Computed values

| compound | symmetry | functional | remark | result |
|---|---|---|---|---|
| FeN₄ | #2 | SevenNet-l3i5 (machine-learned potential) | doubtful: it relaxed to a cell whose proportions differ from the given one's by over 8% | unit cell volume 36.46 Å³; number of atoms in the cell 5 |
| CdMg4ZnTe6 | Cm | DFT-PBEsol | - | volume of the conventional unit cell 782.6 Å³; number of atoms in the cell 24; volume per atom 32.61 Å³ |
| Ta₅W₂ | #166 | r2SCAN+D3(BJ)-ATM | - | volume of the conventional unit cell (hexagonal axes) 361.5 Å³; number of atoms in the cell 21; volume per atom 17.21 Å³ |
| Br₂PdPo | #11 | r2SCAN+rVV10 | - | unit cell volume (Z = 2) 217.0 Å³; volume per atom 27.12 Å³ |